{"compound": "triclinic In4RbKCs2O4", "space_group": "P1, triclinic", "method": "SOGGA", "unit cell volume [Å³]": 300.4, "number of atoms in the cell": 12}
{"compound": "orthorhombic YGe3", "space_group": "Cmcm, orthorhombic", "method": "r2SCAN+rVV10", "unit cell volume [Å³]": 326.9, "number of formula units Z": 4}